Computed values

When the (0 1 1) face of AlGaO₂ (Ima2, No. 46) is calculated with DFT (r2SCAN), the surface energy σ is 0.72 J m⁻².
When the (101̄0) face of SnGaCa (P6₃/mmc, No. 194) (outermost layer 0.5 Ca (out of 2 Ca), subsurface Ga (out of GaSn), Sn (out of GaSn), 1.5 Ca (out of 2 Ca) and GaSn) is calculated with DFT (r2SCAN), the surface energy σ is 0.93 J m⁻².
We ran DFT (r2SCAN) on the (0 1 0) face of LS2 (Ccc2, No. 37) and found that its surface energy σ is 0.49 J m⁻².
When the (110) surface of wurtz-stannite Ag2HgGeS4 (Pmn21) is calculated with r2SCAN+rVV10, the surface energy σ is 0.34 J m⁻².
We ran DFT (r2SCAN) on the (1-11) surface of Ba8Sr7Bi8PdIn8O48 (P1) (remark: may be polar) and found that its surface energy σ is 1.01 J m⁻².
When the (1 1 0) face of W₂VTi (Immm, No. 71) is calculated with DFT (r2SCAN), the surface energy σ is 3.04 J m⁻².
When the (3 3 1) face of Be₂IrTi (Fm3̄m, No. 225) is calculated with DFT (r2SCAN), the surface energy σ is 2.53 J m⁻².
We ran DFT (r2SCAN) on the (110) surface of Sr3Ge2B6O16 (P-1) (remark: may be polar) and found that its surface energy σ is 0.96 J m⁻².
When the (1 1 0) face of MnTh₂YC₃ (P4/mmm, No. 123) is calculated with DFT (r2SCAN), the surface energy σ is 0.94 J m⁻².
We ran DFT (r2SCAN) on the (110) surface of TaV2O4F2 (P42/mnm) and found that its surface energy σ is 0.88 J m⁻².
We ran r2SCAN+rVV10 on the (001) surface of Mg2TlSn2As5 (P-4) (remark: may be polar) and found that its surface energy σ is 0.83 J m⁻².
When the (1 0 0) face of SnBe₂GeP₄ (I4̄, No. 82) (t_film = 10.5 Å) is calculated with vdW-DF2 (remark: doubtful: it includes the strain energy of another functional's geometry), the surface energy σ is 0.91 J m⁻².